First-principles data

We ran r2SCAN+U on Na₄PuO₅ (I4/m) and found that its calculated smallest direct band-gap energy Eg,dir is 1.57 eV and its calculated band gap including spin-orbit coupling is 1.41 eV.

When Ba₂Sr₂Bi₂Se (I4/mmm) is calculated with r2SCAN+rVV10, the Se 4p orbital occupancy per atom is 5.4 and the DOS-weighted average of E − E_VBM over occupied Se 4p states is -3.47 eV.